| crystal | symmetry | case | functional | remark | result |
|---|---|---|---|---|---|
| Cu2Al2Te3S | C2, #5 | Co(Cu) | r2SCAN+rVV10 with HSE06 band edges | further charges may be stable | ZPL (e⁻ capture at q = +1) 1.45 eV; dFC (electron capture, initial charge state +1) 0.17 eV; mean phonon energy ħω for electron capture at q = +1 27 meV; lower limit on the Huang–Rhys factor for electron capture by a center of charge +1 6.2; classical barrier for nonradiative electron capture in the +1 charge state 2.49 eV; PL peak position for radiative electron capture by the +1 charge state 1.28 eV |
| Hg2As3P | P212121 | temperature: 600, bands: hse06, carriers: holes, doping: 19 | phonons at Γ and the response to a field (r2SCAN) | - | relative permittivity εr (static, AMSET input) 21.3; ħω_po 9 meV |
| amorphous Co73Ta12Si9P6 (at.%) | - | - | r2SCAN | a learned potential made the glass; some cells are partly ordered | mass density (ρ) 9.83 g/cm³ |
| YAB (YAl3(BO3)4) | - | at 300 K | r2SCAN | - | force from third-order IFCs as % of that from second-order IFCs at classical thermal displacements 11; four-phonon percentage of the total scattering rate of heat-carrying phonons 6; wave-like tunneling share of κL in percent 6 |
| ScPd2AuZn2 | P-3m1, #164 | - | r2SCAN | - | principal component of the electric field gradient at the scandium site 0.47 ×10²¹ V/m²; Sc-site field-gradient asymmetry parameter 0.00; unsigned quadrupole coupling constant (QCC) of Sc 2.51 MHz; position of the highest-frequency peak in the scandium NQR spectrum 0.537 MHz; principal component of the electric field gradient at the palladium site -2.19 ×10²¹ V/m²; Pd-site field-gradient asymmetry parameter 0.00 |
| Cs2Al2Sb2O7 | P-3m1 | - | HSE06 | - | calculated Eg 4.72 eV |
| Sn6P2TeSe3 | C2/m, #12 | - | r2SCAN+rVV10 | - | ε′(633 nm) 6.6; imaginary part of the relative permittivity at 633 nm 58 |
| SrZn2GaSn | I4mm, #107 | - | r2SCAN | - | imaginary part of the interband dielectric function at 0.5 eV 25; imaginary part of the interband dielectric function at 0.75 eV 20; imaginary part of the interband dielectric function at 1 eV 13; imaginary part of the interband dielectric function at 1.25 eV 19; imaginary part of the interband dielectric function at 1.5 eV 21; imaginary part of the interband dielectric function at 2 eV 22 |